Calculated properties

AsBaCu (space group #198) by r2SCAN+rVV10 => distance to the next valence band 0.00 eV